* zinc nickel tin oxide ZnNiSnO4 (Imma, #74), at T = 600 K: r2SCAN+U intragrain lattice thermal conductivity along a for a grain size of 100 nm 5.1 W/(m·K), κL along b in a single 100 nm grain 7.2 W/(m·K), single-grain lattice thermal conductivity κl (c axis, 100 nm grain) 5.5 W/(m·K)
* Lu6TeO12 (R-3, #148): hybrid DFT (HSE06) calculated Eg (direct) 4.79 eV, calculated band gap with SOC 4.67 eV, mass per unit volume 9.26 g cm⁻³, energy relative to the most stable decomposition products -28 meV per atom
* titanium zinc selenide Ti6ZnSe2 (P-62m, #189): DFT (r2SCAN) Ti 3d contribution to N(EF) in states per eV per Ti atom 0.53, Zn 3d contribution to N(EF) in states per eV per Zn atom 0.020, Se 4p contribution to N(EF) in states per eV per Se atom 0.038
* cubic lutetium oxide, Lu self-interstitial (Lu_i): r2SCAN with HSE06 band edges (remark: further charges may be stable) (3+/2+) triple donor level above the valence band 3.80 eV, (3+/2+) triple donor level below the conduction band 1.56 eV, (2+/+) double donor level above the valence band 4.42 eV, (2+/+) double donor level below the conduction band 0.94 eV, (+/0) donor level above the valence band 5.32 eV, (+/0) donor level below the conduction band 0.04 eV
* SrZrO3 (Pnma): optB88-vdW lattice parameter a 5.857 Å, length of lattice vector b 8.230 Å, unit-cell edge length c 5.806 Å; vs measured: a = 4.088 Å (on the paper's own axes)
* gamma-copper(I) bromide (F-43m, #216): DFT (r2SCAN) Cu RMS displacement per axis at 298 K 0.199 Å, Br RMS displacement per axis at 298 K 0.151 Å
* BeTe(100) [F-43m] on a MgGeP2(001) [I-42d] substrate, coincidence cell 2: r2SCAN+rVV10 d_min across the interface 2.17 Å
* PbFeO4B (Pnma, #62), at T = 300 K: r2SCAN+U median mean free path of heat carriers 37 nm, median heat-carrier speed 2.1 km/s, median phonon scattering time for heat-carrying modes 16 ps
* indium sulfide (I4_1md, #109): DFT (r2SCAN) formation energy per atom -0.72 eV/atom; vs measured: In2S3 (I41/amd): formation enthalpy = -355.8 kJ/mol (298 K)
* CrPtPdNi (F222): DFT (PBEsol) lattice parameter a 5.340 Å, length of lattice vector b 5.342 Å, unit-cell edge length c 7.332 Å
* merenskyite (palladium ditelluride), -2% strain applied along the [11-20] axis: SevenNet-l3i5 (machine-learned potential) (remark: without LO-TO splitting) highest-frequency Γ mode without LO–TO splitting 157 1/cm
* intermetallic Co2In2SnBi (Cm, #8): DFT (PBEsol) average volume per atom 19.9 Å³/atom